Calculated properties

When the a-Al2O3–Sc3Nb interface is calculated with r2SCAN with HSE06 band edges (remark: a learned potential made the glass; doubtful), the φ_Bp is 4.939 eV.
We ran r2SCAN with HSE06 band edges on Al3Os on amorphous SiO2 (remark: a learned potential made the glass; doubtful) and found that its φ_Bp is 5.264 eV.
We ran r2SCAN+rVV10 with HSE06 band edges on monolayer BiOI on Mg(0001) (remark: this method failed a lab check: a barrier's change between two contacts, against spectra) and found that its φ_Bp is 2.606 eV.
When crystalline Ru3Zr on amorphous Al2O3 with 4.5 O/nm² between them is calculated with r2SCAN with HSE06 band edges (remark: a learned potential made the glass; doubtful), the φ_Bp is 4.296 eV.
We ran r2SCAN with HSE06 band edges on the a-HfO2–Ir3Mo interface (remark: a learned potential made the glass; doubtful) and found that its φ_Bp is 3.276 eV.
We ran r2SCAN with hybrid band edges on the a-LaYO3/GaN heterojunction (remark: a learned potential made the glass) and found that its valence band discontinuity ΔE_v (positive if higher in GaN) is 0.582 eV.
When the a-Y0.9Al0.1O1.29N0.14/4H-SiC heterojunction is calculated with r2SCAN with hybrid band edges (remark: a learned potential made the glass), the valence band discontinuity ΔE_v (positive if higher in 4H-SiC) is 1.364 eV.
When the W (100) (Im-3m)/PbClF (001) (P4/nmm) contact is calculated with r2SCAN+rVV10 with HSE06 band edges (remark: this method failed a lab check: a barrier's change between two metals on one substrate), the φ_Bp is 2.98 eV.
When the a-Al2O3–Co3Ir interface is calculated with r2SCAN with HSE06 band edges (remark: a learned potential made the glass; doubtful), the φ_Bp is 3.61 eV.
When the a-Al2O3–Hf3Pb interface is calculated with r2SCAN with HSE06 band edges (remark: a learned potential made the glass; doubtful), the φ_Bp is 4.528 eV.
When crystalline Zr3Tl on amorphous HfO2 with 2 O/nm² between them is calculated with r2SCAN with HSE06 band edges (remark: a learned potential made the glass; doubtful), the φ_Bp is 4.283 eV.
We ran r2SCAN with HSE06 band edges on La3Cr on amorphous Al2O3 (remark: a learned potential made the glass; doubtful) and found that its φ_Bp is 4.957 eV.
We ran r2SCAN with HSE06 band edges on the a-SiO2–Ba interface (remark: a learned potential made the glass; doubtful) and found that its φ_Bp is 6.42 eV.
We ran r2SCAN with HSE06 band edges on the a-ZrO2–crystalline Ir3Hf interface, with 4.5 interfacial O atoms per nm² (remark: a learned potential made the glass; doubtful) and found that its φ_Bp is 3.157 eV.
We ran r2SCAN with HSE06 band edges on Ir3Hf on amorphous Al2O3 (remark: a learned potential made the glass; doubtful) and found that its φ_Bp is 3.764 eV.
When Cu on In2AsP(001) is calculated with r2SCAN with HSE06 band edges (remark: this method failed a lab check: a barrier's change between two contacts on one III–V crystal; this method failed a lab check: a barrier's change between two nitrides or other such compounds on Si or Ge), the φ_Bp is 0.70 eV.
When the a-HfO2–crystalline Mo3Pb interface, with 4.5 interfacial O atoms per nm² is calculated with r2SCAN with HSE06 band edges (remark: a learned potential made the glass; doubtful), the φ_Bp is 3.606 eV.
When Co3Ni on amorphous HfO2 is calculated with r2SCAN with HSE06 band edges (remark: a learned potential made the glass; doubtful), the φ_Bp is 3.56 eV.
We ran r2SCAN with HSE06 band edges on the a-HfO2–largely disordered HfPt interface, with 7 interfacial O atoms per nm² (remark: a learned potential made the glass; doubtful) and found that its φ_Bp is 4.132 eV.
We ran r2SCAN with HSE06 band edges on crystalline W3ZrN4 on amorphous ZrO2 (remark: a learned potential made the glass; doubtful) and found that its φ_Bp is 3.792 eV.
When crystalline Zr3Ti on amorphous Al2O3 with 2 O/nm² between them is calculated with r2SCAN with HSE06 band edges (remark: a learned potential made the glass; doubtful), the φ_Bp is 4.707 eV.
When NbSe2/ML BiOI is calculated with r2SCAN+rVV10 with HSE06 band edges (remark: this method failed a lab check: a barrier's change between two contacts, against spectra), the φ_Bp is 1.18 eV.
When the a-HfSiO4–largely disordered TlW interface, with 2 interfacial O atoms per nm² is calculated with r2SCAN with HSE06 band edges (remark: a learned potential made the glass; doubtful), the φ_Bp is 4.243 eV.
We ran r2SCAN with HSE06 band edges on largely disordered AlCd on amorphous HfO2 (remark: a learned potential made the glass; doubtful) and found that its φ_Bp is 4.444 eV.